Computed values

* LaRu2Si2 (space group Fmmm, No. 69): LDA cell volume V (Z = 4) 340.7 Å³, volume per atom 17.04 Å³